Task: estimate the r²SCAN result for Ni5GaSi (P4/mmm).
Answer: ε_2^inter(3 eV) 8.9 and ε_2^inter(5 eV) 6.4

Task: estimate the r²SCAN+rVV10 result for Sc2PTe2 (R-3m, rhombohedral).
Answer: ε_2^inter(3 eV) 10 and ε_2^inter(5 eV) 6.3

Task: estimate the r²SCAN result for YIr2Sn2 (P4/nmm, tetragonal).
Answer: ε_2^inter(3 eV) 12 and ε_2^inter(5 eV) 8.1

Task: estimate the r²SCAN result for Rh5Zn (Cmmm).
Answer: ε_2^inter(0.5 eV) 213, ε_2^inter(0.75 eV) 127, ε_2^inter(1 eV) 90, ε_2^inter(1.25 eV) 66, ε_2^inter(1.5 eV) 50 and ε_2^inter(2 eV) 30

Q: What does r²SCAN give for Sr2Cu4Ga3Al (P-4m2, tetragonal)?
A: The ε_2^inter(3 eV) is 5.4 and the ε_2^inter(5 eV) is 5.6.

Q: What does r²SCAN+rVV10 give for BiTi2Se6 (C2/m, monoclinic)?
A: The ε_2^inter(0.5 eV) is 18, the ε_2^inter(0.75 eV) is 11, the ε_2^inter(1 eV) is 7.3, the ε_2^inter(1.25 eV) is 10, the ε_2^inter(1.5 eV) is 18 and the ε_2^inter(2 eV) is 10.

Task: estimate the r²SCAN result for Y3AgAl8 (R3m, rhombohedral).
Answer: ε_2^inter(0.5 eV) 121, ε_2^inter(0.75 eV) 62, ε_2^inter(1 eV) 39, ε_2^inter(1.25 eV) 29, ε_2^inter(1.5 eV) 28 and ε_2^inter(2 eV) 32

Q: What does r²SCAN give for Sr2Pd3InSn4 (P-4m2, tetragonal)?
A: The ε_2^inter(3 eV) is 8.9 and the ε_2^inter(5 eV) is 6.0.